Simulation summary

When Ga2Bi2BaO7 in C2 is calculated with r²SCAN, the 50 K vibrational entropy is 50 J/(mol K), the 100 K vibrational entropy is 121 J/(mol K), the 200 K vibrational entropy is 236 J/(mol K), the 298 K vibrational entropy is 324 J/(mol K), the 600 K vibrational entropy is 508 J/(mol K) and the 1000 K vibrational entropy is 655 J/(mol K).
When Cu5Ca in R32 is calculated with r²SCAN, the energy above the convex hull is 265 meV atom⁻¹, the cohesive energy is 3.44 eV atom⁻¹, the D(E_F) is 0.32 per eV per atom, the bare Sommerfeld coefficient is 4.50 mJ/(mol K²) and the D_calc is 7.01 g/cm3.